Simulation summary

Task: estimate the rev-vdW-DF2 result for SnGe2Sb2Te6 in R3m.
Answer: conventional cell volume (hexagonal axes, Z = 3) 1019 Å³

Q: What does GGA-PBE give for InAlSb2 in R3m?
A: The conventional cell volume (hexagonal axes) is 398.6 Å³ and the number of atoms in the cell is 12.

Task: estimate the r²SCAN result for Sr2ZrPbO6 in P4/mmm.
Answer: conventional cell volume (10 atoms) 146.5 Å³

Q: What does GGA-PBEsol give for Rh7Si in Pmm2?
A: The conventional cell volume is 107.7 Å³ and the number of atoms in the cell is 8.